Calculated properties

formula	space group	method	3d-projected electron count per Cu site in the occupied bands	centre of gravity of the occupied Cu 3d states with respect to the Fermi energy [eV]	4s-projected electron count per Ga site in the occupied bands	centre of gravity of the occupied Ga 4s states with respect to the Fermi energy [eV]	4p-projected electron count per Ga site in the occupied bands	centre of gravity of the occupied Ga 4p states with respect to the Fermi energy [eV]
Cu4GaSn	Cmcm	DFT (r2SCAN)	9.7	-3.48	1.4	-6.98	2.7	-3.90